Simulation summary

NaBi2ScO6 in R3 was studied in r2SCAN, where its energy above the hull (EAH) equals 36 meV/atom, its energy of cohesion equals 4.56 eV per atom, its density equals 6.88 g cm⁻³ and its formation energy per atom including spin-orbit coupling equals -1.792 eV per atom.